Q: What does DFT (PBEsol) give for Cd3SbBr3 (Pm)?
A: The volume of the unit cell is 254.6 Å³ and the number of atoms in the cell is 7.